Calculated properties

## CsY2Hf3N6 (space group No. 164)
r2SCAN results
ΔH_f: -1.73 eV atom⁻¹

## Sr2Mg2Sb3 (space group No. 12)
r2SCAN+rVV10 results
Pugh's ductility index (B/G): 1.54
speed of sound (longitudinal): 4.08 km s⁻¹
speed of sound (transverse waves): 2.41 km s⁻¹
mean sound speed: 2.67 km s⁻¹
Debye temperature: 253 K
minimum phonon thermal conductivity: 0.50 W/m·K

## Cs2Cu2P6O18·8H2O (space group P-1)
r2SCAN results
spacing between the uppermost valence band and the next one of like spin: 0.12 eV
absolute energy difference between the majority- and minority-spin VBMs: 0.56 eV

## TaVRuGa (space group F-43m)
r2SCAN results
orbital-resolved DOS at E_F for Ta 5d (eV⁻¹ per Ta atom): 0.15
orbital-resolved DOS at E_F for V 3d (eV⁻¹ per V atom): 0.16
orbital-resolved DOS at E_F for Ru 4d (eV⁻¹ per Ru atom): 0.051
orbital-resolved DOS at E_F for Ga 4s (eV⁻¹ per Ga atom): 0.010
orbital-resolved DOS at E_F for Ga 4p (eV⁻¹ per Ga atom): 0.021

## LiTl3F6 (space group No. 225)
r2SCAN+SOC results
energy separation of the spin-split valence bands: 0.00 meV
valence-band spin-splitting strength α_v: 0.00 eV Å
spin splitting of the conduction band: 0.00 meV
k-linear conduction-band spin-splitting coefficient: 0.00 eV Å

## MoPtSi (space group No. 62)
HISS results
average DOS within approximately ±0.4 eV of the Fermi level: 0.228 states/eV per atom

## YAg6F12 (space group No. 148)
r2SCAN results
average Bader volume per Ag atom: 17.7 Å^3
average Bader volume per Y atom: 12.3 Å^3
average Bader volume per F atom: 14.3 Å^3

## BaLaAgTe2Se (space group No. 63)
r2SCAN+rVV10 results
V_zz(Se): 11.2 ×10²¹ V/m²
electric field gradient asymmetry η at the selenium nucleus: 0.98